r2SCAN+rVV10 run on Li2NpSn3Se6 (space group C2/m) finished: electron band mass = 4.00 mₑ